Computed values

[HSE06] trigonal NaLiBe₂Sb₂ (sodium lithium beryllium antimonide) (P3̄m1), +2.4% uniaxial strain along [11-20]: lowest optical phonon at the zone centre (negative if imaginary) = 53.61 cm⁻¹
[r²SCAN] Al2B4PAs5 (Cm), neutral As vacancy (site 4 of 5), 36-atom cell: calculated gap between filled and empty levels = 0.000 eV